Calculated properties

PW91 run on Si2GeC (space group P-4m2) finished: cell volume (4 atoms) = 61.24 Å³, volume per atom = 15.31 Å³
DFT-r2SCAN run on CePt5P (space group P4/mmm) finished: unit cell volume (7 atoms) = 118.0 Å³